* Y2PdGe [Amm2]: PBEsol+DMFT electronic heat capacity coefficient γ 4.400 mJ/(mol K²)
* Mn3OF5 [C2/m]: r2SCAN+U vibrational entropy (50 K) 13.5 J/(mol K), vibrational entropy (100 K) 54.9 J/(mol K), vibrational entropy (200 K) 144.9 J/(mol K), vibrational entropy (298 K) 216.0 J/(mol K), vibrational entropy (600 K) 360.0 J/(mol K), vibrational entropy (1000 K) 471.6 J/(mol K)
* BiScO3 [R-3]: r²SCAN isochoric heat capacity (50 K) 20.0 J/(mol K), isochoric heat capacity (100 K) 47.5 J/(mol K), isochoric heat capacity (200 K) 86.5 J/(mol K), isochoric heat capacity (298 K) 103.5 J/(mol K), isochoric heat capacity (600 K) 118.5 J/(mol K), isochoric heat capacity (1000 K) 122.5 J/(mol K)
* Cs3B6H12S4Br [P63mc]: r²SCAN vibrational entropy (50 K) 94 J/(mol K), vibrational entropy (100 K) 195 J/(mol K), vibrational entropy (200 K) 343 J/(mol K), vibrational entropy (298 K) 460 J/(mol K), vibrational entropy (600 K) 741 J/(mol K), vibrational entropy (1000 K) 1004 J/(mol K)
* ZnO: r²SCAN isochoric heat capacity (50 K) 8.0 J/(mol K), isochoric heat capacity (100 K) 18.0 J/(mol K), isochoric heat capacity (200 K) 32.4 J/(mol K), isochoric heat capacity (298 K) 39.8 J/(mol K), isochoric heat capacity (600 K) 47.0 J/(mol K), isochoric heat capacity (1000 K) 48.8 J/(mol K); vs measured: heat capacity 40.2 J/(mol K) (hexagonal, single crystal)
* La3ZrAl8 [R3m]: r²SCAN energy above hull 67 meV/atom, cohesive energy 4.34 eV/atom, states at Fermi level 0.51 per eV per atom, unenhanced Sommerfeld coefficient 14.4 mJ/(mol K²), density 4.72 g/cm³
* HfCoSn [P-62m]: PBEsol+DMFT electronic heat capacity coefficient γ 2.883 mJ/(mol K²)
* LaRhPd [Imma]: r²SCAN energy above hull 36 meV/atom, cohesive energy 5.25 eV/atom, states at Fermi level 0.57 per eV per atom, unenhanced Sommerfeld coefficient 3.99 mJ/(mol K²), density 10.04 g/cm³
* pyrite-type SnO2 [Pa-3]: PET-OMAD-S (machine-learned potential) lowest optical phonon at the zone centre (negative if imaginary) 96.50 cm⁻¹, mean linear thermal expansion coefficient at 300 K 8.989 10⁻⁶/K, mean Grüneisen parameter at 300 K 1.947, heat capacity at constant pressure at 300 K 57.75 J/(mol K), entropy at 298.15 K 56.70 J/(mol K); vs measured: SnO2 (P42/mnm): Grüneisen parameter 0.88; SnO2 (cassiterite, P42/mnm): heat capacity 53.219 J/(mol K) (298 K); SnO2 (tetragonal, P42/mnm): linear thermal expansion coefficient 4 10⁻⁶/K, standard entropy 49.04 J/(mol K) (298 K)
* NaPu4O12 [C2/m]: r²SCAN energy above hull 108 meV/atom, cohesive energy 5.46 eV/atom, states at Fermi level 0.10 per eV per atom, unenhanced Sommerfeld coefficient 3.7 mJ/(mol K²), density 7.23 g/cm³, formation energy with spin-orbit coupling -2.723 eV/atom
* Cd2SnGeP4 [I-4]: r²SCAN vibrational entropy (50 K) 34.4 J/(mol K), vibrational entropy (100 K) 89.6 J/(mol K), vibrational entropy (200 K) 182.4 J/(mol K), vibrational entropy (298 K) 250.4 J/(mol K), vibrational entropy (600 K) 382.4 J/(mol K), vibrational entropy (1000 K) 482.4 J/(mol K)
* Ca6Mg5Zn [Cmmm]: r²SCAN energy above hull 33 meV/atom, cohesive energy 1.97 eV/atom, states at Fermi level 0.70 per eV per atom, unenhanced Sommerfeld coefficient 19.8 mJ/(mol K²), density 1.96 g/cm³
* TaNiCo4 [F-43m]: PBEsol+DMFT electronic heat capacity coefficient γ 70.44 mJ/(mol K²)
* SrMn2N3 [Cmcm]: PBEsol+DMFT electronic heat capacity coefficient γ 13.842 mJ/(mol K²)
* Ba2TaN3 [C2/c]: r²SCAN isochoric heat capacity (50 K) 42.0 J/(mol K), isochoric heat capacity (100 K) 76.2 J/(mol K), isochoric heat capacity (200 K) 108.6 J/(mol K), isochoric heat capacity (298 K) 124.2 J/(mol K), isochoric heat capacity (600 K) 141.0 J/(mol K), isochoric heat capacity (1000 K) 146.4 J/(mol K)
* MgCdSe2 [Cm]: r2SCAN+rVV10 vibrational entropy (50 K) 26.0 J/(mol K), vibrational entropy (100 K) 60.8 J/(mol K), vibrational entropy (200 K) 114.8 J/(mol K), vibrational entropy (298 K) 151.2 J/(mol K), vibrational entropy (600 K) 218.4 J/(mol K), vibrational entropy (1000 K) 268.8 J/(mol K)